Hg₆TeSSe₄ in Cm, monoclinic
functional: HSE06
cell volume: 718.4 Å³
number of atoms in the cell: 24

SiAs₂ (silicon diarsenide) in Pbam, orthorhombic
functional: HSE06+D3
cell volume: 510.7 Å³
number of formula units Z: 8